First-principles data

r2SCAN meta-GGA predicts that La2Co3RuGe4 (P-4m2) has a bulk modulus K of 113 GPa.